GGA-PBEsol run on ZnSiO3 (Ibam) finished: unit cell volume = 562.6 Å³, number of atoms in the cell = 40